CaNi2RhB (calcium nickel rhodium boride) (P4/mmm) / r2SCAN meta-GGA / zz component of the Ca electric-field-gradient tensor in its principal axis system: 1.30 ×10²¹ V/m² / calcium electric field gradient (EFG) asymmetry parameter: 0.00 / magnitude of C_Q(Ca): 1.28 MHz / highest NQR transition frequency for Ca: 0.275 MHz / zz component of the Ni electric-field-gradient tensor in its principal axis system: 2.07 ×10²¹ V/m² / nickel electric field gradient (EFG) asymmetry parameter: 0.56
Ti4AgIn5 (P4/mmm) / r2SCAN meta-GGA / zz component of the Ag electric-field-gradient tensor in its principal axis system: 1.48 ×10²¹ V/m² / silver electric field gradient (EFG) asymmetry parameter: 0.00
SrPt2SnBi (P21/m) / r2SCAN+rVV10 / zz component of the Bi electric-field-gradient tensor in its principal axis system: -36.3 ×10²¹ V/m² / bismuth electric field gradient (EFG) asymmetry parameter: 0.60 / magnitude of C_Q(Bi): 371 MHz / highest NQR transition frequency for Bi: 59.9 MHz
Tl2SnCl2F4 (C2/m) / r2SCAN+rVV10 / zz component of the Tl electric-field-gradient tensor in its principal axis system: 5.23 ×10²¹ V/m² / thallium electric field gradient (EFG) asymmetry parameter: 0.99 / zz component of the Sn electric-field-gradient tensor in its principal axis system: 5.82 ×10²¹ V/m² / tin electric field gradient (EFG) asymmetry parameter: 0.65 / zz component of the Cl electric-field-gradient tensor in its principal axis system: 14.2 ×10²¹ V/m² / chlorine electric field gradient (EFG) asymmetry parameter: 0.12
HfTi2Ni2Pd2As4 (Pm) / r2SCAN meta-GGA / zz component of the Hf electric-field-gradient tensor in its principal axis system: -8.60 ×10²¹ V/m² / hafnium electric field gradient (EFG) asymmetry parameter: 0.18 / magnitude of C_Q(Hf): 700 MHz / highest NQR transition frequency for Hf: 150 MHz
Pd-Sn-Bi compound Pd8Sn2Bi (C2/m) / r2SCAN meta-GGA / zz component of the Sn electric-field-gradient tensor in its principal axis system: 10.0 ×10²¹ V/m² / tin electric field gradient (EFG) asymmetry parameter: 0.74 / zz component of the Bi electric-field-gradient tensor in its principal axis system: -25.9 ×10²¹ V/m² / bismuth electric field gradient (EFG) asymmetry parameter: 0.44 / magnitude of C_Q(Bi): 264 MHz / highest NQR transition frequency for Bi: 43.3 MHz
Na3MnNp2N6 (sodium manganese neptunium nitride) (C2/m) / r2SCAN meta-GGA / zz component of the Mn electric-field-gradient tensor in its principal axis system: -5.23 ×10²¹ V/m² / manganese electric field gradient (EFG) asymmetry parameter: 0.17 / magnitude of C_Q(Mn): 41.8 MHz / highest NQR transition frequency for Mn: 12.5 MHz
Ca3Ga2Si3 (calcium gallium silicide) (Cmcm) / r2SCAN meta-GGA / zz component of the Ga electric-field-gradient tensor in its principal axis system: -1.28 ×10²¹ V/m² / gallium electric field gradient (EFG) asymmetry parameter: 0.33 / magnitude of C_Q(Ga): 5.31 MHz / highest NQR transition frequency for Ga: 2.70 MHz
6H-perovskite Ba3ZrIr2O9 / r2SCAN meta-GGA / zz component of the Zr electric-field-gradient tensor in its principal axis system: 1.71 ×10²¹ V/m² / zirconium electric field gradient (EFG) asymmetry parameter: 0.00 / magnitude of C_Q(Zr): 7.28 MHz / highest NQR transition frequency for Zr: 2.18 MHz
C13H13BrO3 (Cc) / r2SCAN+rVV10 / zz component of the Br electric-field-gradient tensor in its principal axis system: 73.1 ×10²¹ V/m² / bromine electric field gradient (EFG) asymmetry parameter: 0.05 / magnitude of C_Q(Br): 545 MHz / highest NQR transition frequency for Br: 273 MHz
Au4AlGe (gold aluminum germanide) (C2/c) / r2SCAN meta-GGA / zz component of the Al electric-field-gradient tensor in its principal axis system: 0.69 ×10²¹ V/m² / aluminum electric field gradient (EFG) asymmetry parameter: 0.51 / magnitude of C_Q(Al): 2.44 MHz / highest NQR transition frequency for Al: 0.700 MHz / zz component of the Ge electric-field-gradient tensor in its principal axis system: 2.87 ×10²¹ V/m² / germanium electric field gradient (EFG) asymmetry parameter: 0.85
CaGaSi (calcium gallium silicide) (P63/mmc) / r2SCAN meta-GGA / zz component of the Ga electric-field-gradient tensor in its principal axis system: 3.26 ×10²¹ V/m² / gallium electric field gradient (EFG) asymmetry parameter: 0.00 / magnitude of C_Q(Ga): 13.5 MHz / highest NQR transition frequency for Ga: 6.73 MHz / zz component of the Si electric-field-gradient tensor in its principal axis system: -0.84 ×10²¹ V/m² / silicon electric field gradient (EFG) asymmetry parameter: 0.00
HoCuW2O8 (holmium copper tungsten oxide) (P2/c) / r2SCAN meta-GGA / zz component of the Cu electric-field-gradient tensor in its principal axis system: 2.37 ×10²¹ V/m² / copper electric field gradient (EFG) asymmetry parameter: 0.84 / magnitude of C_Q(Cu): 12.6 MHz / highest NQR transition frequency for Cu: 7.00 MHz / zz component of the W electric-field-gradient tensor in its principal axis system: 21.5 ×10²¹ V/m² / tungsten electric field gradient (EFG) asymmetry parameter: 0.97
C16H14N2O4Pb (C2/c) / r2SCAN+rVV10 / zz component of the N electric-field-gradient tensor in its principal axis system: -7.62 ×10²¹ V/m² / nitrogen electric field gradient (EFG) asymmetry parameter: 0.16 / magnitude of C_Q(N): 3.77 MHz / highest NQR transition frequency for N: 2.97 MHz / zz component of the Pb electric-field-gradient tensor in its principal axis system: 17.5 ×10²¹ V/m² / lead electric field gradient (EFG) asymmetry parameter: 0.92
Au-Al-Sn compound Au4AlSn5 (C2/m) / r2SCAN meta-GGA / zz component of the Al electric-field-gradient tensor in its principal axis system: 3.47 ×10²¹ V/m² / aluminum electric field gradient (EFG) asymmetry parameter: 0.31 / magnitude of C_Q(Al): 12.3 MHz / highest NQR transition frequency for Al: 3.62 MHz
PrBi2O4Br (P4/mmm) / r2SCAN meta-GGA / zz component of the Bi electric-field-gradient tensor in its principal axis system: -19.1 ×10²¹ V/m² / bismuth electric field gradient (EFG) asymmetry parameter: 0.00 / magnitude of C_Q(Bi): 195 MHz / highest NQR transition frequency for Bi: 32.5 MHz / zz component of the O electric-field-gradient tensor in its principal axis system: 7.64 ×10²¹ V/m² / oxygen electric field gradient (EFG) asymmetry parameter: 0.87
C6H7ClN2O2 (P-1) / r2SCAN+rVV10 / zz component of the Cl electric-field-gradient tensor in its principal axis system: -4.10 ×10²¹ V/m² / chlorine electric field gradient (EFG) asymmetry parameter: 0.58 / magnitude of C_Q(Cl): 8.09 MHz / highest NQR transition frequency for Cl: 4.27 MHz
La-Mg-Ag compound LaMg5Ag2 (Immm) / r2SCAN meta-GGA / zz component of the La electric-field-gradient tensor in its principal axis system: 10.7 ×10²¹ V/m² / lanthanum electric field gradient (EFG) asymmetry parameter: 0.44 / magnitude of C_Q(La): 53.4 MHz / highest NQR transition frequency for La: 11.2 MHz / zz component of the Ag electric-field-gradient tensor in its principal axis system: 2.13 ×10²¹ V/m² / silver electric field gradient (EFG) asymmetry parameter: 0.70
SrAgF4 (strontium silver fluoride) (I41/a) / r2SCAN meta-GGA / zz component of the F electric-field-gradient tensor in its principal axis system: 11.1 ×10²¹ V/m² / fluorine electric field gradient (EFG) asymmetry parameter: 0.16
cementite (Fe3C) (Pnma) / r2SCAN meta-GGA / zz component of the C electric-field-gradient tensor in its principal axis system: -0.86 ×10²¹ V/m² / carbon electric field gradient (EFG) asymmetry parameter: 0.51
Ba-Sr-Au compound Ba2SrAu (Cmcm) / r2SCAN meta-GGA / zz component of the Sr electric-field-gradient tensor in its principal axis system: 3.80 ×10²¹ V/m² / magnitude of C_Q(Sr): 28.0 MHz / highest NQR transition frequency for Sr: 4.61 MHz
RbNpO2(CO3) (Pmn21) / r2SCAN+U / zz component of the Rb electric-field-gradient tensor in its principal axis system: -2.59 ×10²¹ V/m² / rubidium electric field gradient (EFG) asymmetry parameter: 0.67 / magnitude of C_Q(Rb): 8.36 MHz / highest NQR transition frequency for Rb: 4.48 MHz / zz component of the C electric-field-gradient tensor in its principal axis system: 2.74 ×10²¹ V/m² / carbon electric field gradient (EFG) asymmetry parameter: 0.01
SrMgSbBr (R-3m) / r2SCAN+rVV10 / zz component of the Sr electric-field-gradient tensor in its principal axis system: 1.99 ×10²¹ V/m² / strontium electric field gradient (EFG) asymmetry parameter: 0.00 / magnitude of C_Q(Sr): 14.7 MHz / highest NQR transition frequency for Sr: 2.44 MHz / zz component of the Mg electric-field-gradient tensor in its principal axis system: 0.041 ×10²¹ V/m² / magnesium electric field gradient (EFG) asymmetry parameter: 0.00
BaGeN2 (Cmce) / r2SCAN meta-GGA / zz component of the Ba electric-field-gradient tensor in its principal axis system: -17.3 ×10²¹ V/m² / barium electric field gradient (EFG) asymmetry parameter: 0.98 / magnitude of C_Q(Ba): 98.5 MHz / highest NQR transition frequency for Ba: 56.5 MHz / zz component of the Ge electric-field-gradient tensor in its principal axis system: 4.60 ×10²¹ V/m² / germanium electric field gradient (EFG) asymmetry parameter: 0.25